HSE06 + spin-orbit coupling gives p-type carriers in monoclinic CaSeO$_{4}$·2H$_{2}$O in No. 15 (remark: The holes are so heavy that they may hop rather than move in bands, which the calculation assumes) a maximum S²σ/τ at 300 K of 11 ×10¹⁰ W/(m K² s), a maximum S²σ/τ at 600 K of 11 ×10¹⁰ W/(m K² s) and a maximum S²σ/τ at 900 K of 11 ×10¹⁰ W/(m K² s).
r²SCAN+rVV10 gives orthorhombic PtRbCsTe$_{2}$ in No. 44 (remark: has imaginary modes) a most negative phonon frequency of -7 cm^-1, a high-frequency edge of the phonon DOS of 185 cm^-1 and a frequency of the uppermost LO branch as q → 0 of 185 cm^-1.
r²SCAN+rVV10 gives CaAs in P-62m (at 300 K) a lattice thermal conductivity (κ$_{l}$) along [100] of 5.7 W/(m K), a κ$_{L}$,b of 5.7 W/(m K) and a lattice thermal conductivity along the c axis of 5.4 W/(m K).
DFT (r2SCAN) predicts that trigonal Ir$_{12}$Y$_{2}$P$_{7}$ in No. 147 has a worst-axis resistivity scaling figure of merit ρ$_{0}$ × λ of 36.5 ×10⁻¹⁶ Ω m².
DFT (r2SCAN) predicts that tetragonal SnAlMg$_{4}$ in No. 123 has a real dielectric function ε$_{1}$(633 nm) of 30 and an ε$_{2}$ at 633 nm of 16.
DFT-PBEsol predicts that Sn2Ta3SbO12 in P1 has an average ε$_{∞}$ of 5.923 and a zero-frequency electronic refractive index (directional average) of 2.434.
PBEsol+DMFT at 600 K with a fixed double counting gives ZrNi4P2 in P42/mnm a magnetic-ion character at the poorer band edge in DMFT, set to 0 if gapless or if a wide band determines the gap of 0.00 %.
r²SCAN shifted to the HSE06 gap predicts that orthorhombic ScZnKF$_{6}$ in No. 74 has a refractive index along the a axis at 589 nm of 1.42, a n (E ∥ b, λ = 589 nm) of 1.40 and a refractive index for 589 nm light polarised parallel to the c-axis of 1.41.
r²SCAN+D3(BJ) gives trigonal Ga$_{7}$InSe$_{6}$S$_{2}$ in No. 156 (-2% [11$\bar{2}$0] uniaxial strain) a unit-cell edge length a of 3.737 Å, a c of 32.27 Å, a crystal density of 4.917 g/cm^3, a mean NN distance of 2.435 Å, a shortest Ga–neighbor distance in the first coordination shell of 2.360 Å and a distance from gallium to the furthest atom in its first coordination sphere of 2.604 Å.
DFT (r2SCAN) predicts that rhombohedral RuMgF$_{6}$ in No. 148 has an energy above the convex hull of 0.0 meV per atom, a cohesive energy of the solid of 4.34 eV/atom and a crystal density of 3.97 g/cm^3.
DFT (r2SCAN) gives 8H-zinc sulfide in No. 186 (remark: signs depend on the cell's orientation) a second-harmonic generation coefficient d33 of 11.5 pm/V and a second-harmonic generation coefficient d31 of -5.38 pm/V.
HSE06 + spin-orbit coupling predicts that holes in ZnWO4 in C2/c has a maximum S²σ/τ at 300 K of 12 ×10¹⁰ W/(m K² s), a maximum S²σ/τ at 600 K of 26 ×10¹⁰ W/(m K² s) and a maximum S²σ/τ at 900 K of 37 ×10¹⁰ W/(m K² s).
r²SCAN+U predicts that monoclinic Mo$_{2}$CeSbO$_{9}$ in No. 15 has a Ce-projected spin moment magnitude from a calculation with spin-orbit coupling of 0.93 μ_B and a net spin magnetisation including spin-orbit coupling of 0.99 μB per formula unit.
r²SCAN+rVV10 predicts that the (010) surface of Cd3TeSe2 in Cc has a surface ionization potential of 5.82 eV.
DFT (r2SCAN) predicts that orthorhombic CrY$_{3}$Se$_{6}$ in No. 58 has a VB effective density of states at 300 K of 8e+18 per cm³, a VB1–VB2 splitting in the spin channel of the VBM of 0.00 eV and an energy separation between the spin-up and spin-down valence-band maxima of 0.04 eV.
DFT (LDA) predicts that a neutral vacant Al site (12-fold site) in monoclinic Al$_{8}$Ag$_{4}$Y in No. 12 (26-site supercell) has an electronic density of states near the Fermi level (within about 0.4 eV) of 0.290 states/eV per atom.
DFT (r2SCAN) gives hexagonal NbTaNa$_{2}$Se$_{4}$ in No. 187 a mean atomic volume of 20.3 Å³/atom.
DFT (r2SCAN) gives cubic ZnAgF$_{3}$ in No. 221 an electron polaron coupling constant α of 4.89, an electron-polaron binding energy E$_{b}$ of 159 meV, a m*$_{pol}$ (electron) of 1.6 m_0, a hole Fröhlich parameter α$_{h}$ of 10.7 and an effective longitudinal optical phonon frequency of 30 meV.
r²SCAN + spin-orbit coupling predicts that electrons in AgTaO3 in R3c has a maximum S²σ/τ at 300 K of 30 ×10¹⁰ W/(m K² s), a maximum S²σ/τ at 600 K of 70 ×10¹⁰ W/(m K² s) and a maximum S²σ/τ at 900 K of 100 ×10¹⁰ W/(m K² s).
r²SCAN+rVV10 predicts that monoclinic ScYLi$_{2}$Te$_{4}$ in No. 10 has an a-axis hole mass m$_{h}$,a of 0.37 m_0, a hole effective mass along b of 0.40 m_0 and an out-of-plane hole effective mass (⊥ ab) of 1.3 m_0.
DFT (r2SCAN) gives tetragonal Ga$_{2}$AuPdLa in No. 129 a magnitude of e²qQ/h at the Pd site of 87.2 MHz and a highest ν$_{NQR}$(Pd) of 26.2 MHz.
r²SCAN+rVV10 predicts that a (001)-oriented surface of monoclinic TeSeO in No. 11 (Se termination above Te) has a direction-averaged surface stress (tensile positive) of 0.4 N/m.
r²SCAN+rVV10 gives orthorhombic TaB(001) covered by tetragonal Sn(101) a work of separation of 2.62 J m-2, a minimum atom–atom distance between film and substrate of 2.28 Å and a contact potential across the interface of 0.762 eV.
r²SCAN + spin-orbit coupling predicts that p-type carriers in cubic GaSm$_{3}$C in No. 221 (remark: The undoped crystal's own electrons and holes change the coefficient by 10 μV/K or more up to 10²⁰ per cm³ at 300 K, up to 10²¹ at 600 K and up to 10²¹ at 900 K, and the second set's often at heavier doping and lower temperature too. Those values hang on the overlap, and on giving electrons and holes the same relaxation time. r2SCAN can close a real gap) has a thermopower S with 1e+18 carriers/cm³ at 300 K of 22 μV/K, a thermopower S with 1e+19 carriers/cm³ at 300 K of 23 μV/K, a thermopower S with 1e+20 carriers/cm³ at 300 K of 33 μV/K and a thermopower S with 1e+21 carriers/cm³ at 300 K of 54 μV/K.